{"formula": "hexagonal PtPb", "xc": "r²SCAN", "absorption of a small sphere in water (400 to 700 nm) [μm²/μm³]": 17, "absorption of a small sphere in water (700 to 1350 nm) [μm²/μm³]": 3.8}
{"formula": "BaPd2SnAs", "sg": "P4/nmm", "xc": "r²SCAN", "absorption of a small sphere in water (400 to 700 nm) [μm²/μm³]": 30, "absorption of a small sphere in water (700 to 1350 nm) [μm²/μm³]": 6.9}
{"formula": "Ba2MgGa3Al4", "sg": "P-4m2", "xc": "r²SCAN", "absorption of a small sphere in water (400 to 700 nm) [μm²/μm³]": 11, "absorption of a small sphere in water (700 to 1350 nm) [μm²/μm³]": 4.8}
{"formula": "MnFeAs", "sg": "P-62m", "xc": "r²SCAN", "absorption of a small sphere in water (400 to 700 nm) [μm²/μm³]": 16, "absorption of a small sphere in water (700 to 1350 nm) [μm²/μm³]": 5.7}
{"formula": "Ba3Ag2Zn2Sb4", "sg": "P-3m1", "xc": "r²SCAN+rVV10", "absorption of a small sphere in water (400 to 700 nm) [μm²/μm³]": 12, "absorption of a small sphere in water (700 to 1350 nm) [μm²/μm³]": 0.76}
{"formula": "SrRh4As12", "sg": "Im-3", "xc": "r²SCAN", "absorption of a small sphere in water (400 to 700 nm) [μm²/μm³]": 5.9, "absorption of a small sphere in water (700 to 1350 nm) [μm²/μm³]": 4.6}
{"formula": "Ca6RhPt", "sg": "Amm2", "xc": "r²SCAN+rVV10", "absorption of a small sphere in water (400 to 700 nm) [μm²/μm³]": 38, "absorption of a small sphere in water (700 to 1350 nm) [μm²/μm³]": 6.6}
{"formula": "BaLaTi2O6", "sg": "P4/mmm", "xc": "r²SCAN+U", "absorption of a small sphere in water (400 to 700 nm) [μm²/μm³]": 2.1, "absorption of a small sphere in water (700 to 1350 nm) [μm²/μm³]": 14}
{"formula": "Y6PTe3S2", "sg": "C2/m", "xc": "r²SCAN+rVV10", "absorption of a small sphere in water (400 to 700 nm) [μm²/μm³]": 22, "absorption of a small sphere in water (700 to 1350 nm) [μm²/μm³]": 11}
{"formula": "Sr3Ag2Au9", "sg": "Immm", "xc": "r²SCAN", "absorption of a small sphere in water (400 to 700 nm) [μm²/μm³]": 29, "absorption of a small sphere in water (700 to 1350 nm) [μm²/μm³]": 4.8}
{"formula": "Pt3Cu4", "sg": "R-3", "xc": "r²SCAN", "absorption of a small sphere in water (400 to 700 nm) [μm²/μm³]": 18, "absorption of a small sphere in water (700 to 1350 nm) [μm²/μm³]": 4.2}
{"formula": "BaPtCuSb2", "sg": "P4/nmm", "xc": "r²SCAN", "absorption of a small sphere in water (400 to 700 nm) [μm²/μm³]": 17, "absorption of a small sphere in water (700 to 1350 nm) [μm²/μm³]": 9.4}
{"formula": "La4NiRh", "sg": "P2_1/m", "xc": "r²SCAN", "absorption of a small sphere in water (400 to 700 nm) [μm²/μm³]": 18, "absorption of a small sphere in water (700 to 1350 nm) [μm²/μm³]": 5.1}
{"formula": "Ti2SeS3", "sg": "Pm", "xc": "r²SCAN+rVV10", "absorption of a small sphere in water (400 to 700 nm) [μm²/μm³]": 16, "absorption of a small sphere in water (700 to 1350 nm) [μm²/μm³]": 3.5}
{"formula": "TaV2Mn3", "sg": "P4/mmm", "xc": "r²SCAN", "absorption of a small sphere in water (400 to 700 nm) [μm²/μm³]": 11, "absorption of a small sphere in water (700 to 1350 nm) [μm²/μm³]": 3.7}
{"formula": "CaHg3", "sg": "P63/mmc", "xc": "r²SCAN", "absorption of a small sphere in water (400 to 700 nm) [μm²/μm³]": 20, "absorption of a small sphere in water (700 to 1350 nm) [μm²/μm³]": 4.4}